Calculated properties

| Crystal | Space group | System | Functional | Remark | Enthalpy of dissolution of the solute from its elemental form [eV] |
|---|---|---|---|---|---|
| NiAs-type RhTe | - | S at infinite dilution | r2SCAN meta-GGA | it replaces Te; with a chemical potential of -0.73 eV for the replaced atom | -0.19 |
| orthorhombic Ag3Sn | - | Cu at infinite dilution | r2SCAN meta-GGA | it replaces Ag; with a chemical potential of 0.0 eV for the replaced atom | 0.34 |
| Zr2InN MAX phase | - | dilute N-site O (ON) | r2SCAN meta-GGA | with a chemical potential of -3.62 eV for the replaced atom | -4.65 |
| rock-salt ZrC | Fm-3m | Co at infinite dilution | r2SCAN meta-GGA | it replaces C; with a chemical potential of -1.29 eV for the replaced atom | 3.36 |
| Ca3Rh8B6 | Fmmm | Se at infinite dilution | r2SCAN meta-GGA | it replaces B; with a chemical potential of -1.11 eV for the replaced atom | -0.17 |
| AuCu3-type YTl3 | Pm-3m | dilute Si solute | r2SCAN meta-GGA | it replaces Tl; with a chemical potential of -0.07 eV for the replaced atom | 0.49 |
| Ti3O | P-31c | dilute Ti-site Sc (ScTi) | r2SCAN meta-GGA | with a chemical potential of -0.14 eV for the replaced atom | 0.10 |
| NiPd3Si4 | P2_1/m | S at infinite dilution | r2SCAN meta-GGA | it replaces Si; with a chemical potential of 0.0 eV for the replaced atom | 0.89 |
| Cr3Si-type Nb3Al | - | Sn at infinite dilution | r2SCAN meta-GGA | it replaces Al; with a chemical potential of -1.05 eV for the replaced atom | -1.07 |
| Nb3Si | I-4 | As at infinite dilution | r2SCAN meta-GGA | it replaces Si; with a chemical potential of -1.97 eV for the replaced atom | -2.24 |
| TaAs | I4_1md | W at infinite dilution | r2SCAN meta-GGA | it replaces Ta; with a chemical potential of -0.93 eV for the replaced atom | 0.65 |
| FeCo3 | Fm-3m | dilute Ge solute | r2SCAN meta-GGA | it replaces Co; with a chemical potential of 0.0 eV for the replaced atom | -0.35 |
| cubic Laves phase LaAl2 | - | Mn at infinite dilution | r2SCAN meta-GGA | it replaces Al; with a chemical potential of -0.69 eV for the replaced atom | -0.01 |
| HfPdSb | Pnma | Cu at infinite dilution | r2SCAN meta-GGA | it replaces Sb; with a chemical potential of -0.64 eV for the replaced atom | -0.26 |
| TiCoSi | Pnma | dilute Sn solute | r2SCAN meta-GGA | it replaces Si; with a chemical potential of -1.37 eV for the replaced atom | 0.86 |
| Ca2W2N5 | C2/m | Ba at infinite dilution | r2SCAN meta-GGA | it replaces Ca; with a chemical potential of -2.83 eV for the replaced atom | -2.40 |
| hexagonal Sb2Te | - | Cu at infinite dilution | r²SCAN+rVV10 | it replaces Sb; with a chemical potential of 0.0 eV for the replaced atom | 0.07 |
| ErP | Fm-3m | dilute Ta solute | r2SCAN meta-GGA | it replaces Er; with a chemical potential of -3.69 eV for the replaced atom | -1.02 |
| MoCoB | Pnma | dilute Sb solute | r2SCAN meta-GGA | it replaces Mo; with a chemical potential of -0.58 eV for the replaced atom | 3.40 |
| Pt7Cu | Fm-3m | W at infinite dilution | r2SCAN meta-GGA | it replaces Pt; with a chemical potential of -0.02 eV for the replaced atom | -1.81 |
| MAX-phase Ta2GaC | - | Al at infinite dilution | r2SCAN meta-GGA | it replaces Ga; with a chemical potential of -0.21 eV for the replaced atom | -0.21 |
| LuPt2Si | Pnma | Mn at infinite dilution | r2SCAN meta-GGA | it replaces Lu; with a chemical potential of -2.64 eV for the replaced atom | -0.33 |
| hexagonal Mn3Ge | - | Mo at infinite dilution | r2SCAN meta-GGA | it replaces Mn; with a chemical potential of -0.05 eV for the replaced atom | 0.11 |